First-principles data

[HSE06] monoclinic AgCuScF6 (#15): largest unsigned sphere-projected magnetic moment among copper sites = 0.83 Bohr magnetons